At the HSE06 with r²SCAN's spin-orbit shift level, BiITe on SnSe2 shows a calculated band gap E_g of the bottom layer of 1.45 eV. At the HSE06 with r²SCAN's spin-orbit shift level, an In2Se3-oct/PtO₂ heterobilayer shows a calculated band gap E_g of the bottom layer of 3.429 eV and a calculated band gap E_g of the top layer of 1.504 eV. At the HSE06 with r²SCAN's spin-orbit shift level, a SnSe₂/ZrNBr heterobilayer shows a calculated band gap E_g of the bottom layer of 2.579 eV and a calculated band gap E_g of the top layer of 1.452 eV. At the HSE06 with r²SCAN's spin-orbit shift level, CdPSe3 on HfNI shows a calculated band gap E_g of the bottom layer of 1.367 eV and a calculated band gap E_g of the top layer of 2.368 eV.